Simulation summary

Task: estimate the PET-MAD-S 1.6 (machine-learned potential) result for Ruddlesden–Popper Cs2PbCl2I2.
Answer: conventional cell volume (14 atoms) 619.2 Å³ and volume per atom 44.23 Å³

Task: estimate the r2SCAN+rVV10 result for K3ScS3 [C2/m].
Answer: conventional cell volume 848.4 Å³, number of formula units Z 4 and volume per atom 30.30 Å³

Task: estimate the DFT-PBE result for hexagonal ScIn2AlO6 [P-6m2, #187].
Answer: volume of the unit cell (Z = 1) 122.0 Å³

Task: estimate the DFT-PBEsol result for B1 TaC.
Answer: conventional cell volume (Z = 4) 87.52 Å³